When monoclinic Te8S [#5] (temperature: 600, bands: hse06, carriers: holes, doping: 19) is calculated with AMSET without the carriers' screening of phonons (r2SCAN's bands fitted to HSE06's, with spin-orbit coupling), the polar optical phonon scattering rate of holes in the pure crystal at 600 K is 48.3 per ps and the S (AMSET, p = 10¹⁹ cm⁻³, T = 600 K) is 401 μV K⁻¹.